{"compound": "CuLi3O2", "space_group": "R-3m", "method": "r²SCAN", "unit cell volume (hexagonal axes, 18 atoms) [Å³]": 166.3}
{"compound": "AlMnSc", "space_group": "Amm2", "method": "r²SCAN", "unit cell volume [Å³]": 418.8, "number of formula units Z": 8, "volume per atom [Å³]": 17.45}
{"compound": "Co5RhMoW", "space_group": "Amm2", "method": "PBEsol", "unit cell volume (Z = 2) [Å³]": 185.9, "volume per atom [Å³]": 11.62}
{"compound": "Mn4LuSi2", "space_group": "P42/mnm", "method": "r²SCAN", "unit cell volume (14 atoms) [Å³]": 215.5}
{"compound": "Al2TaTi", "space_group": "P4/mmm", "method": "PBEsol", "unit cell volume [Å³]": 64.24, "number of formula units Z": 1}
{"compound": "HfInS2", "space_group": "P63/mmc", "method": "r²SCAN", "unit cell volume [Å³]": 189.4, "number of atoms in the cell": 8}
{"compound": "LaSr5", "space_group": "P4/mmm", "method": "r²SCAN-L", "unit cell volume [Å³]": 307.6, "number of atoms in the cell": 6}
{"compound": "GaInAs2", "space_group": "Cm", "method": "PET-MAD-S 1.6 (machine-learned potential)", "unit cell volume [Å³]": 615.4, "number of formula units Z": 6}
{"compound": "Zn3Ag2Ca2", "space_group": "C2/m", "method": "r²SCAN", "unit cell volume [Å³]": 288.0, "number of formula units Z": 2}
{"compound": "CaMgAuGa", "space_group": "Amm2", "method": "r²SCAN", "unit cell volume [Å³]": 343.8, "number of formula units Z": 4, "volume per atom [Å³]": 21.49}
{"compound": "InGa2P3", "space_group": "Imm2", "method": "MACE-MPA-0 (machine-learned potential)", "unit cell volume (12 atoms) [Å³]": 273.1}
{"compound": "TcO(SO4)·H2O", "space_group": "C2/m", "method": "r²SCAN", "unit cell volume (40 atoms) [Å³]": 479.2, "volume per atom [Å³]": 11.98}
{"compound": "Nb3CuO8", "space_group": "P21/c", "method": "MS2", "unit cell volume (48 atoms) [Å³]": 553.0}
{"compound": "cubic perovskite TaKO3", "method": "MACE-MPA-0+D3(BJ) (machine-learned potential)", "unit cell volume (5 atoms) [Å³]": 64.41}
{"compound": "NpPbBr6", "space_group": "C2/m", "method": "r²SCAN+rVV10", "unit cell volume (Z = 2) [Å³]": 567.5, "volume per atom [Å³]": 35.47}
{"compound": "HTB-FeF3", "method": "r²SCAN+U", "unit cell volume (48 atoms) [Å³]": 713.8, "volume per atom [Å³]": 14.87}
{"compound": "Sn5Au4Cs", "space_group": "P-6m2", "method": "PBE", "unit cell volume [Å³]": 283.7, "number of formula units Z": 1}
{"compound": "NiFe7", "space_group": "Cmmm", "method": "PET-OMat-S (machine-learned potential)", "unit cell volume (Z = 2) [Å³]": 182.6}
{"compound": "beta-Mg3As2", "space_group": "P-3m1", "method": "PET-MAD-S 1.6+D3(BJ) (machine-learned potential)", "unit cell volume (5 atoms) [Å³]": 103.5}
{"compound": "Li2Mg5Ti3O5N3F2", "space_group": "P4mm", "method": "r²SCAN+rVV10", "unit cell volume [Å³]": 182.4, "number of formula units Z": 1}
{"compound": "RhTlO3", "space_group": "Cmcm", "method": "r²SCAN", "unit cell volume [Å³]": 232.6, "number of formula units Z": 4}
{"compound": "ZnSn3O4", "space_group": "I4mm", "method": "r²SCAN+D3(BJ)", "unit cell volume (Z = 2) [Å³]": 267.5}
{"compound": "RhCo4Ga5", "space_group": "P4/mmm", "method": "SevenNet-l3i5 (machine-learned potential)", "unit cell volume [Å³]": 124.4, "number of formula units Z": 1, "volume per atom [Å³]": 12.44}
{"compound": "CdLi2SiS4", "space_group": "Pmn21", "method": "r²SCAN", "unit cell volume (Z = 2) [Å³]": 330.4}
{"compound": "Zr2LaNaO6", "space_group": "Fm-3m", "method": "PBE", "remark": "doubtful", "unit cell volume (40 atoms) [Å³]": 567.2, "volume per atom [Å³]": 14.18}
{"compound": "HfZnCu2S4", "space_group": "P-42m", "method": "BLYP", "unit cell volume [Å³]": 171.3, "number of atoms in the cell": 8, "volume per atom [Å³]": 21.41}
{"compound": "Ga4As3P", "space_group": "P-43m", "method": "CHGNet 0.3.0 (machine-learned potential)", "unit cell volume [Å³]": 183.1, "number of formula units Z": 1}
{"compound": "ScTlF6", "space_group": "R-3", "method": "r²SCAN", "remark": "doubtful: two programs disagree under PBEsol", "unit cell volume (hexagonal axes) [Å³]": 367.4, "number of atoms in the cell": 24}
{"compound": "K4Rb2S3", "space_group": "Ama2", "method": "r²SCAN", "unit cell volume [Å³]": 1141, "number of formula units Z": 4}
{"compound": "RuW4", "space_group": "I4/mmm", "method": "r²SCAN", "unit cell volume [Å³]": 155.4, "number of atoms in the cell": 10}
{"compound": "MgCaSi2P4", "space_group": "I-4", "method": "PBEsol", "unit cell volume (16 atoms) [Å³]": 328.5}
{"compound": "GeSi3O8", "space_group": "C2", "method": "rigid-ion Morse (force field)", "unit cell volume [Å³]": 347.6, "number of formula units Z": 2, "volume per atom [Å³]": 14.48}